DFT results

orthorhombic YWO4 (yttrium tungsten oxide) [Cmmm, #65] by r²SCAN+U → electron mass (along a) 0.70 m_e, electron mass (along c) 1.3 m_e
trigonal LaCrWO6 (lanthanum chromium tungsten oxide) [P-31c, #163] by r²SCAN+U → electron mass (in the ab plane) 6.3 m_e, electron mass (along c) 2.9 m_e